Calculated properties

Mn₄Be₃S₆Se (space group R3m, No. 160); r2SCAN (remark: another spin order may be lower); magnetic moment per formula unit: 20.00 μB
CsCl-type LaZn (space group Pm-3m); r2SCAN+rVV10; magnetic moment: 0.00 μB per formula unit